[r²SCAN+rVV10] Fm-3m HoS(100) on Fm-3m Cu(100): interfacial work of separation = 1.68 J/m², shortest interatomic distance across the interface = 2.61 angstrom, ΔΦ (film relative to the substrate) = -2.05 eV